Computed values

Q: What does r2SCAN + spin-orbit coupling give for negative charge carriers (e⁻) in cubic Ba2BiTaO6?
A: The Seebeck coefficient at room temperature and a carrier concentration of 1e+18 cm⁻³ is -541 uV/K, the Seebeck coefficient at room temperature and a carrier concentration of 1e+19 cm⁻³ is -344 uV/K, the Seebeck coefficient at room temperature and a carrier concentration of 1e+20 cm⁻³ is -163 uV/K and the Seebeck coefficient at room temperature and a carrier concentration of 1e+21 cm⁻³ is -55 uV/K.

Q: What does r2SCAN + spin-orbit coupling give for negative charge carriers (e⁻) in monoclinic InSe?
A: The Seebeck coefficient at room temperature and a carrier concentration of 1e+18 cm⁻³ is -421 uV/K, the Seebeck coefficient at room temperature and a carrier concentration of 1e+19 cm⁻³ is -232 uV/K, the Seebeck coefficient at room temperature and a carrier concentration of 1e+20 cm⁻³ is -91 uV/K and the Seebeck coefficient at room temperature and a carrier concentration of 1e+21 cm⁻³ is -50 uV/K.

Q: What does r2SCAN + spin-orbit coupling give for hole-type charge carriers in monoclinic SrPO3F in P21/c (remark: The holes are so heavy that they may hop rather than move in bands, which the calculation assumes)?
A: The Seebeck coefficient at room temperature and a carrier concentration of 1e+18 cm⁻³ is 768 uV/K, the Seebeck coefficient at room temperature and a carrier concentration of 1e+19 cm⁻³ is 570 uV/K, the Seebeck coefficient at room temperature and a carrier concentration of 1e+20 cm⁻³ is 372 uV/K and the Seebeck coefficient at room temperature and a carrier concentration of 1e+21 cm⁻³ is 177 uV/K.

Task: estimate the HSE06 + spin-orbit coupling result for holes in Sr2CaTeO6 in P21/c (remark: The holes are so heavy that they may hop rather than move in bands, which the calculation assumes).
Answer: Seebeck coefficient at room temperature and a carrier concentration of 1e+18 cm⁻³ 777 uV/K, Seebeck coefficient at room temperature and a carrier concentration of 1e+19 cm⁻³ 579 uV/K, Seebeck coefficient at room temperature and a carrier concentration of 1e+20 cm⁻³ 382 uV/K and Seebeck coefficient at room temperature and a carrier concentration of 1e+21 cm⁻³ 192 uV/K

Task: estimate the HSE06 + spin-orbit coupling result for hole-type charge carriers in orthorhombic Rb2Zn3S4 in Ibam.
Answer: Seebeck coefficient at room temperature and a carrier concentration of 1e+18 cm⁻³ 693 uV/K, Seebeck coefficient at room temperature and a carrier concentration of 1e+19 cm⁻³ 496 uV/K, Seebeck coefficient at room temperature and a carrier concentration of 1e+20 cm⁻³ 303 uV/K and Seebeck coefficient at room temperature and a carrier concentration of 1e+21 cm⁻³ 131 uV/K

Task: estimate the r2SCAN + spin-orbit coupling result for holes in Ba2CaMoO6 in Fm-3m.
Answer: Seebeck coefficient at room temperature and a carrier concentration of 1e+18 cm⁻³ 762 uV/K, Seebeck coefficient at room temperature and a carrier concentration of 1e+19 cm⁻³ 563 uV/K, Seebeck coefficient at room temperature and a carrier concentration of 1e+20 cm⁻³ 366 uV/K and Seebeck coefficient at room temperature and a carrier concentration of 1e+21 cm⁻³ 177 uV/K

Task: estimate the HSE06 + spin-orbit coupling result for negative charge carriers (e⁻) in rhombohedral Rh2(SO4)3 in R-3 (remark: The electrons are so heavy that they may hop rather than move in bands, which the calculation assumes).
Answer: Seebeck coefficient at room temperature and a carrier concentration of 1e+18 cm⁻³ -745 uV/K, Seebeck coefficient at room temperature and a carrier concentration of 1e+19 cm⁻³ -546 uV/K, Seebeck coefficient at room temperature and a carrier concentration of 1e+20 cm⁻³ -347 uV/K and Seebeck coefficient at room temperature and a carrier concentration of 1e+21 cm⁻³ -146 uV/K

Q: What does r2SCAN + spin-orbit coupling give for hole-type charge carriers in β-LaS2 (remark: The undoped crystal's own electrons and holes change the coefficient by 10 μV/K or more up to 10¹⁸ per cm³ at 900 K, and the second set's often at heavier doping and lower temperature too. Those values hang on the gap, and on giving electrons and holes the same relaxation time. r2SCAN usually makes a gap too narrow. HSE06 gives these bands a gap of 1.30 eV)?
A: The Seebeck coefficient at room temperature and a carrier concentration of 1e+18 cm⁻³ is 593 uV/K, the Seebeck coefficient at room temperature and a carrier concentration of 1e+19 cm⁻³ is 395 uV/K, the Seebeck coefficient at room temperature and a carrier concentration of 1e+20 cm⁻³ is 200 uV/K and the Seebeck coefficient at room temperature and a carrier concentration of 1e+21 cm⁻³ is 45 uV/K.